First-principles data

We ran DFT (r2SCAN) on tetragonal Na₄OBr₂ (space group I4/mmm) and found that its electron Frohlich coupling is 3.15, its electron polaron binding is 89 meV, its electron polaron mass is 0.66 m_e, its hole Frohlich coupling is 12.1 and its mean longitudinal polar phonon is 27 meV.
We ran r2SCAN+rVV10 on a film of HfB₁₂(111) on Ti₂C(111) and found that its work of separation is 8.47 J/m² and its shortest distance across is 2.31 Å.
When tetragonal Mo₅Nb₂Ta (space group I4/mmm) (using the TaW₂Mo₅ cell parameters) is calculated with DFT (r2SCAN), the density of states within about 0.2 eV of the Fermi level is 0.470 states/eV per atom.
We ran DFT (r2SCAN) on the orthorhombic ReY₂C₂ (010) surface (space group Pnma) and found that its work function is 3.51 eV.